Computed values

Within r²SCAN with HSE06 band edges, a Ga-on-Mg antisite (Ga_Mg) in GaMg2PN4 (Pmn21) (growth conditions most conducive to defect formation) (remark: further charges may be stable) is found to have a formation energy with Fermi level at valence band top (charge +1) of -1.90 eV and a formation energy with Fermi level at valence band top (charge -1) of 5.65 eV.